First-principles data

CrCoIr2 (Cmcm) / r²SCAN + SOC / spin magnetisation: 0.08 T